First-principles data

| formula | symmetry | method | Ca-projected ⟨ω_ph⟩ [cm⁻¹] | Mn-projected ⟨ω_ph⟩ [cm⁻¹] | Ge-projected ⟨ω_ph⟩ [cm⁻¹] |
|---|---|---|---|---|---|
| CaMnGe | P4/nmm, #129 | r²SCAN | 168 | 169 | 150 |